DFT results

UCoGa (space group P-62m) by r²SCAN -> unit cell volume (Z = 3) 149.7 Å³
B1 LaTe by GGA-PBE -> unit cell volume (8 atoms) 273.0 Å³, volume per atom 34.12 Å³
Sc5CSe5 (space group C2/m) by r²SCAN -> unit cell volume (Z = 2) 447.3 Å³
BaPdSe (space group I4/mmm) by r²SCAN -> unit cell volume 765.4 Å³, number of atoms in the cell 24
AsBiCu2Sb2Sn2 (space group C2, No. 5) by HSE12s -> unit cell volume 449.0 Å³, number of formula units Z 2, volume per atom 28.06 Å³
AgZn2GaO4 (space group I-42m) by GGA-PBEsol -> unit cell volume 200.5 Å³, number of atoms in the cell 16
Ni2Pd2V (space group C2/m, No. 12) by PET-OMat-S (machine-learned potential) -> unit cell volume (Z = 2) 130.2 Å³
Cr4NbSn (space group F-43m, No. 216) by r²SCAN -> unit cell volume 331.7 Å³, number of formula units Z 4
AsGaIn4Sb4 (space group R3m, No. 160) by GGA-PBEsol -> unit cell volume (hexagonal axes) 963.3 Å³, number of formula units Z 3
GeSiV2Zr2 (space group I4mm, No. 107) by PET-OMat-S (machine-learned potential) -> unit cell volume 200.6 Å³, number of atoms in the cell 12
Nb5S4 (space group I4/m, No. 87) by PET-OMat-S (machine-learned potential) -> unit cell volume 315.5 Å³, number of formula units Z 2, volume per atom 17.53 Å³
In2O6SnZn (space group P-6m2, No. 187) by MACE-MPA-0 (machine-learned potential) -> unit cell volume 131.9 Å³, number of formula units Z 1, volume per atom 13.19 Å³
S5Se3Sn3Ti (space group P3m1, No. 156) by PBE+D3(BJ) -> unit cell volume 271.7 Å³, number of formula units Z 1
Cu3Ni2 (space group C2/m, No. 12) by MACE-MPA-0 (machine-learned potential) -> unit cell volume (Z = 2) 115.2 Å³
Ta2ReB2 (space group Pmmn) by GGA-PBEsol -> unit cell volume (Z = 2) 117.9 Å³
Ac2K3O6Pu (space group C2/m, No. 12) by r²SCAN+U -> unit cell volume (Z = 2) 461.8 Å³, volume per atom 19.24 Å³